1. IrMn3 (P4/mmm): r²SCAN absorption cross section per particle volume (C_abs/V) for a small sphere immersed in water, 400 to 700 nm 11 μm²/μm³, absorption cross section per particle volume (C_abs/V) for a small sphere immersed in water, 700 to 1350 nm 4.6 μm²/μm³
2. GaHf2N (P63/mmc): r²SCAN imaginary part of the dielectric constant due to interband transitions at 0.5 eV 31, imaginary part of the dielectric constant due to interband transitions at 0.75 eV 23, imaginary part of the dielectric constant due to interband transitions at 1 eV 24, imaginary part of the dielectric constant due to interband transitions at 1.25 eV 26, imaginary part of the dielectric constant due to interband transitions at 1.5 eV 23, imaginary part of the dielectric constant due to interband transitions at 2 eV 19